Computed values

- ReNb₂WSe₈ (space group Pmm2): r2SCAN+D3(BJ) theoretical band gap 0.00 eV
- PuZn₃As₃ (space group R3̄): HSE06 hybrid DFT theoretical band gap 0.92 eV